Computed values

* zinc-blende GaP in F-43m, Cd on Ga's site next to a vacancy of Ga: r²SCAN (remark: Cd_Ga–v_Ga can rearrange into a lower defect; v_Ga can rearrange into a lower defect) E_b ((Cd_Ga–V_Ga)′′ formed from Cd_Ga′ + V_Ga′, positive if bound) 0.04 eV, E_b ((Cd_Ga–V_Ga)′′′ formed from Cd_Ga′ + V_Ga′′, positive if bound) -0.33 eV, E_b ((Cd_Ga–V_Ga)′′′′ formed from Cd_Ga′ + V_Ga′′′, positive if bound) -0.90 eV
* hexagonal lanthanum oxide, nitrogen-germanium pair (N_O–Ge_La): HSE06 (remark: Ge_La–N_O(+8) may not be converged; the host may rearrange around N_O(+7); N_O(+7) may not be converged) E_b (Fermi level at the host's own trapped hole's level, positive if bound) 0.44 eV
* α-alumina in R-3c, #167, vacancy-carbon pair (V_O–C_Al): PBE0 (remark: C_Al–v_O can rearrange into a lower defect) E_b ((C_Al–V_O)^• formed from C_Al^• + V_O^×, positive if bound) 1.87 eV
* monoclinic HfO2 in P21/c, C on O's site next to C on O's site: PBE0 (remark: C_O–C_O(+6) may not be converged; a level of C_O–C_O may be missing) E_b ((C_O–C_O)^•••••• formed from C_O^••• + C_O^•••, positive if bound) 2.21 eV
* alpha-quartz SiO2 in P3221, Al on Si's site next to Mg on Si's site: r²SCAN (remark: the host may rearrange around Al_Si–Mg_Si(0); the host may rearrange around Mg_Si(0)) E_b ((Al_Si–Mg_Si)^× formed from Al_Si^× + Mg_Si^×, positive if bound) 1.21 eV
* bixbyite indium oxide in Ia-3, #206, hydrogen-vacancy pair (H_i–V_O): r²SCAN E_b ((V_O–H_i)^••• formed from V_O^•• + H_i^•, positive if bound) -0.56 eV
* wurtzite aluminum nitride in P6_3mc, #186, nitrogen-yttrium pair (N_i–Y_Al): r²SCAN E_b ((Y_Al–N_i)^••• formed from Y_Al^• + N_i^••, positive if bound) 0.22 eV, E_b ((Y_Al–N_i)^•• formed from Y_Al^× + N_i^••, positive if bound) 0.30 eV, E_b ((Y_Al–N_i)^• formed from Y_Al^× + N_i^•, positive if bound) 0.06 eV, E_b ((Y_Al–N_i)^× formed from Y_Al^× + N_i^×, positive if bound) 0.48 eV, E_b ((Y_Al–N_i)′ formed from Y_Al^× + N_i′, positive if bound) 0.54 eV, E_b ((Y_Al–N_i)′′′ formed from Y_Al^× + N_i′′′, positive if bound) 0.93 eV
* m-zirconia, titanium-silicon pair (Ti_Zr–Si_Zr): PBE0 (remark: the host may rearrange around Si_Zr–Ti_Zr(+3); the host may rearrange around Ti_Zr(+2)) E_b ((Si_Zr–Ti_Zr)^••• formed from Si_Zr^• + Ti_Zr^••, positive if bound) 0.39 eV
* HZO in Pc, #7, hydrogen-vacancy pair (H_i–V_Zr), ordered alloy: PBE0 (remark: the host may rearrange around v_Zr–H_i(+1); v_Zr(0) can rearrange into a lower defect; the host may rearrange around v_Zr(0); v_Zr can rearrange into a lower defect) E_b ((V_Zr–H_i)^• formed from V_Zr^× + H_i^•, positive if bound) 1.32 eV
* 4H-silicon carbide, magnesium-arsenic pair (Mg_Si–As_Si): HSE06 E_b ((As_Si–Mg_Si)^• formed from As_Si^• + Mg_Si^×, positive if bound) 0.16 eV, E_b ((As_Si–Mg_Si)^× formed from As_Si^• + Mg_Si′, positive if bound) 0.50 eV, E_b ((As_Si–Mg_Si)′ formed from As_Si^• + Mg_Si′′, positive if bound) 0.88 eV
* zinc-blende indium phosphide, vacancy-sulfur pair (V_In–S_P): HSE06 (remark: S_P–v_In can rearrange into a lower defect; v_In can rearrange into a lower defect) E_b (E_F at midgap, positive if bound) 1.19 eV, E_b (E_F at the CBM, positive if bound) 1.41 eV
* rhombohedral lanthanum aluminate, silicon-nitrogen pair (Si_Al–N_O): PBE0 E_b ((N_O–Si_Al)^•••• formed from N_O^••• + Si_Al^•, positive if bound) 0.07 eV, E_b ((N_O–Si_Al)^• formed from N_O^× + Si_Al^•, positive if bound) 0.26 eV, E_b ((N_O–Si_Al)^× formed from N_O′ + Si_Al^•, positive if bound) 0.49 eV
* zircon-type ZrSiO4, aluminum-aluminum pair (Al_Si–Al_Si): r²SCAN E_b ((Al_Si–Al_Si)^× formed from Al_Si^× + Al_Si^×, positive if bound) 0.08 eV, E_b ((Al_Si–Al_Si)′′ formed from Al_Si′ + Al_Si′, positive if bound) -0.23 eV
* diamond-cubic germanium in Fd-3m, #227, hydrogen-gallium pair (H_i–Ga_Ge): HSE06 E_b ((Ga_Ge–H_i)^× formed from Ga_Ge′ + H_i^•, positive if bound) 0.69 eV
* cubic diamond (carbon), sulfur-magnesium pair (S_C–Mg_C): HSE06 E_b ((Mg_C–S_C)^•• formed from Mg_C^× + S_C^••, positive if bound) 2.46 eV, E_b ((Mg_C–S_C)^• formed from Mg_C′ + S_C^••, positive if bound) 4.24 eV, E_b ((Mg_C–S_C)^× formed from Mg_C′ + S_C^•, positive if bound) 5.66 eV, E_b ((Mg_C–S_C)′′ formed from Mg_C′′ + S_C^×, positive if bound) 1.86 eV
* rutile germanium dioxide in P4_2/mnm, #136, oxygen–germanium divacancy (V_O–V_Ge): HSE06 (remark: v_Ge–v_O can rearrange into a lower defect; v_Ge(-4) may not be converged; v_Ge can rearrange into a lower defect) E_b (E_F at the CBM, positive if bound) 2.31 eV
* wurtzite zinc oxide in P6_3mc, #186, indium-copper pair (In_Zn–Cu_Zn): HSE06 E_b (E_F at the VBM, positive if bound) -0.11 eV, E_b (E_F at midgap, positive if bound) 0.08 eV, E_b (E_F at the CBM, positive if bound) 0.33 eV, E_b (neutral defects, positive if bound) 0.33 eV
* CuAu-I ordered InGaAs2 in P-4m2, #115, hydrogen-tellurium pair (H_i–Te_As), ordered alloy: HSE06 E_b ((Te_As–H_i)^•• formed from Te_As^• + H_i^•, positive if bound) -0.38 eV
* CaF2 in Fm-3m, vacancy of Ca next to a vacancy of Ca: PBE0 (remark: v_Ca–v_Ca(-4) may not be converged) E_b ((V_Ca–V_Ca)′′′′ formed from V_Ca′′ + V_Ca′′, positive if bound) -2.22 eV
* Cu2O in Pn-3m, Cl on O's site next to Na on Cu's site: HSE06 (remark: Cl_O–Na_Cu(-1) has rearranged away from the named sites; the host may rearrange around Cl_O(-1)) E_b (E_F at the CBM, positive if bound) 0.30 eV